monoclinic Ga₂Si₂O₇ (C2/m, no. 12) by SCAN -> unit cell volume 227.3 Å³, number of atoms in the cell 22, volume per atom 10.33 Å³
rhombohedral VBiSr₃O₈ (R3m, no. 160) by r2SCAN meta-GGA -> unit-cell volume (hexagonal axes) 606.1 Å³, number of formula units Z 3
tetragonal Sc₂TeSe₃ (P4̄m2, no. 115) by DFT (PBEsol) -> unit cell volume 128.3 Å³, number of formula units Z 1
trigonal GaIn₃N₄ (P3m1, no. 156) by r2SCAN meta-GGA -> unit cell volume 116.3 Å³, number of atoms in the cell 8, volume per atom 14.53 Å³
rhombohedral copper aluminium disulphide (CuAlS₂) (R3m, no. 160) by DFT (PBE) -> cell volume (hexagonal axes, Z = 3) 229.6 Å³, volume per atom 19.13 Å³
GeTi3O8 (Cmmm) by MACE-MPA-0 (machine-learned potential) -> unit cell volume 250.3 Å³, number of formula units Z 2, volume per atom 10.43 Å³
ZrW2Mo (P2/m) by EAM (force field) -> unit-cell volume 68.03 Å³, number of formula units Z 1
monoclinic Cd₆SSe₄Te (C2, no. 5) by HSE06 hybrid DFT -> unit-cell volume (24 atoms) 704.2 Å³
rhombohedral AlBAsSb (R3m, no. 160) by r2SCAN+rVV10 -> volume of the conventional unit cell (hexagonal axes) 229.5 Å³, number of formula units Z 3, volume per atom 19.13 Å³
tetragonal lead zirconate titanate 50/50 (Pb₂ZrTiO₆) (P4mm, no. 99) by revTPSS -> volume of the unit cell 136.0 Å³, number of atoms in the cell 10
trigonal Pt₂Ru (P3̄m1, no. 164) by SevenNet-0 (machine-learned potential) -> unit cell volume (Z = 1) 45.33 Å³, volume per atom 15.11 Å³
triclinic SnGeSi₂O₈ (P1, no. 1) by DFT (PBE) -> unit cell volume 211.8 Å³, number of atoms in the cell 12
rhombohedral ScAg₃Cl₆ (R3̄, no. 148) by r2SCAN+rVV10 -> unit cell volume (hexagonal axes, 30 atoms) 692.1 Å³
hexagonal Ta₃InB₈ (P6/mmm, no. 191) by DFT (PBEsol) -> unit-cell volume (Z = 1) 121.0 Å³, volume per atom 10.08 Å³
rhombohedral Zr₄LiS₇ (R3m, no. 160) by r2SCAN+rVV10 -> unit cell volume (hexagonal axes, 36 atoms) 728.6 Å³, volume per atom 20.24 Å³
cubic PbPtMgLi (F4̄3m, no. 216) by LAK -> unit cell volume 297.5 Å³, number of atoms in the cell 16
tetragonal Ni₈CoFe₂Mn (P4/mmm, no. 123) by MEAM (force field) -> unit-cell volume 134.9 Å³, number of atoms in the cell 12
triclinic Mg₂FeRuP₄O₁₄ (P1̄, no. 2) by r2SCAN+rVV10 -> unit cell volume 484.9 Å³, number of formula units Z 2, volume per atom 11.02 Å³
monoclinic WBaN₃ (P2₁/c, no. 14) by r2SCAN meta-GGA -> conventional cell volume (Z = 4) 335.4 Å³
tetragonal Fe₃MnHf₄ (P4/mmm, no. 123) by r2SCAN meta-GGA -> unit cell volume (Z = 1) 122.6 Å³
tetragonal ZrY₂O₂ (I4/mmm, no. 139) by DFT (PBEsol) -> unit-cell volume 211.6 Å³, number of atoms in the cell 10
trigonal NbNaKCl₆ (P3̄1c, no. 163) by r2SCAN+rVV10 -> unit cell volume (Z = 2) 512.1 Å³
tetragonal ZnAuMn₄ (P4/mmm, no. 123) by r2SCAN meta-GGA -> cell volume 89.88 Å³, number of formula units Z 1
monoclinic OsNiSb₆ (C2/m, no. 12) by DFT (PBEsol) -> cell volume 775.4 Å³, number of formula units Z 4